First-principles data

Formula & Symmetry & Case & Functional & DFT-LDA atomic volume [Å³ per atom] & Energy of formation ΔE$_{f}$ (DFT-LDA) [eV/atom] \\
\hline
CaHgO$_{2}$ & R-3m & compare: mixture & DFT (LDA) & 16.23 & -2.022 \\